hexagonal La2O3, N_O–Al_La; r²SCAN (remark: Al_La–N_O(+5) may not be converged; the host may rearrange around N_O(+5); N_O(+5) may not be converged); binding energy (positive if they attract) (Al_La(0) + N_O(+5) → Al_La–N_O(+5)) 1.57 eV
CeY2UO8 (space group Pmmm); HSE; theoretical band gap 2.85 eV
Sc5Fe2Bi (space group #123); r²SCAN; volume 19.8 Å³ per atom
Mo6RhGa (space group #200); AM05 (remark: doubtful: it includes the strain energy of another functional's geometry); formation energy -0.09 eV per atom
OsTlBr6 (space group #166), -0.75% uniaxial strain along [11-20]; r²SCAN; net magnetic moment 0.00 μB per atom
BiNiIrO6 (space group #102), at 300 K; r2SCAN+U; lattice thermal conductivity within one 100 nm grain (a) 6.7 W/(m K); lattice thermal conductivity within one 100 nm grain (b) 6.7 W/(m K); lattice thermal conductivity within one 100 nm grain (c) 6.0 W/(m K)
MgZnSnSe4 (space group #82), holes; HSE06 + SOC; highest power factor over relaxation time (300 K) 8.5 ×10¹⁰ W/(m K² s); highest power factor over relaxation time (600 K) 28 ×10¹⁰ W/(m K² s); highest power factor over relaxation time (900 K) 48 ×10¹⁰ W/(m K² s)
BaBi2S4 (space group #63); r2SCAN+rVV10 shifted to the HSE06 gap; theoretical onset above band gap 0.23 eV; onset of direct absorption at 10 per μm 2.49 eV; direct absorption at 589 nm 3.8 per μm; efficiency of an ideal solar cell 0.5 μm thick by direct absorption 25.7 %
Ag3SnSe2S2 (space group C2); r2SCAN+rVV10; resistivity times mean free path along worst axis 28.0 ×10⁻¹⁶ Ω m²
EuSnP (space group #129); r2SCAN+rVV10; bulk modulus 54 GPa
RbKNpBr6 (space group #163); r2SCAN+rVV10; magnetisation 0.097 T
Pd8Al2Ge (space group #12); r²SCAN (remark: metallic, and in good metals electrons carry most of the heat); bulk over shear modulus 6.19; longitudinal sound speed 3.87 km/s; transverse sound speed 1.41 km/s; mean sound speed 1.60 km/s; Debye temperature 194 K; minimum lattice thermal conductivity 0.62 W/(m K)
Li6CuB4O10 (space group #1); r2SCAN shifted to the HSE06 gap; onset of direct absorption at 1 per μm 4.70 eV; theoretical onset above band gap 0.46 eV; onset of direct absorption at 10 per μm 5.41 eV; direct absorption at 589 nm 0.00 per μm; efficiency of an ideal solar cell 0.5 μm thick by direct absorption 0.0 %
AgMnBrCl6 (space group #5); r2SCAN+U+rVV10; volume 28.8 Å³ per atom
Mg2CdZn2Te5 (space group #119); r2SCAN + SOC; undoped Seebeck coefficient with scattering by density of states (900 K) -941 μV/K
Tl2BaFe3F12 (space group #12); r2SCAN+U; effective density of valence states at 300 K 1.1e+21 per cm³; distance to the next valence band of its spin 2.27 eV; distance to the valence top of the other spin 1.58 eV
ordered In0.75Ga0.25Te (space group #47), -2.4% uniaxial strain along [010]; r²SCAN; lattice constant a 4.382 Å; lattice constant b 5.995 Å; lattice constant c 8.773 Å; density 6.661 g/cm³; mean distance to the nearest neighbour 2.998 Å; shortest distance from Te to its first shell of neighbours 2.998 Å
SrLaPd4Si4 (space group #123); r²SCAN; plasma frequency 4.83 eV; rms Fermi velocity 5.56 ×10⁵ m/s; resistivity times mean free path 12.5 ×10⁻¹⁶ Ω m²; lowest plasma frequency 4.65 eV; highest plasma frequency 5.17 eV; resistivity times mean free path along best axis 12.3 ×10⁻¹⁶ Ω m²
Sr5Pt2Zn5 (space group C2/m); r²SCAN; formation energy -0.47 eV per atom
Ca2SiTe4 (space group #62); r2SCAN+rVV10; mean electron effective mass 0.83 electron masses
DyRhIn5 (space group P4/mmm); r²SCAN; plasma frequency 4.92 eV; rms Fermi velocity 8.34 ×10⁵ m/s; resistivity times mean free path 18.1 ×10⁻¹⁶ Ω m²; lowest plasma frequency 4.09 eV; highest plasma frequency 5.29 eV; resistivity times mean free path along best axis 16.0 ×10⁻¹⁶ Ω m²
LaOsSi3 (space group #107); HSEsol+SOC; density of states within about 0.2 eV of the Fermi level 0.309 states/eV per atom
Pmmn TaNi3(001) on P41212 SiO2(101); r2SCAN+rVV10; shortest distance across 1.97 Å; interface dipole -1.83 eV
wurtzite BP (space group #186), -3.6% uniaxial strain along [0001], other dimensions held; MACE-MPA-0 (machine-learned potential); energy relative to the unstrained cell 17.59 meV/atom; uniaxial stress, positive in tension -13.54 GPa
Ce3PuO8 (space group R-3m); r²SCAN; energy above hull 0.0 meV/atom; cohesive energy 6.84 eV/atom; density 8.23 g/cm³; formation energy with spin-orbit coupling -3.696 eV/atom
NbW4Mo (space group C2/m), -1.5% uniaxial strain along [010]; GGA-PBEsol; density of states within about 0.2 eV of the Fermi level 0.409 states/eV per atom; energy relative to the unstrained cell 3.779 meV/atom; uniaxial stress, positive in tension -4.946 GPa
Zr3O3N2 (space group Cmcm); evGW0 from r2SCAN; least direct gap by evGW0 4.76 eV
CoAsS (space group #198), at 300 K; r²SCAN; frequency below which heat is carried (50%) 106 cm-1; frequency below which heat is carried (90%) 181 cm-1
WPd3Cu2 (space group #123); EAM (force field) (remark: doubtful: it relaxed to a cell whose proportions differ from the given one's by over 8%); elastic constant C44 68.15 GPa; Poisson's ratio (Hill average) 0.384; longitudinal speed of sound in a polycrystal 4.174 km/s; transverse speed of sound in a polycrystal 1.812 km/s; elastic Debye temperature 249.4 K
InGa2AlSb4 (space group #82), +3% uniaxial strain along [110], other dimensions held; PET-MAD-S 1.6 (machine-learned potential); lowest optical phonon at the zone centre (negative if imaginary) 54.82 cm⁻¹
Zr5Ge3P (space group #193); r²SCAN; resistivity times mean free path along worst axis 30.3 ×10⁻¹⁶ Ω m²
Ca2Pd3AgAs4 (space group #115); r²SCAN; nearest neighbours (Pd–As) 2.44 Å; nearest neighbours (Ag–As) 2.63 Å; nearest neighbours (Ca–As) 3.27 Å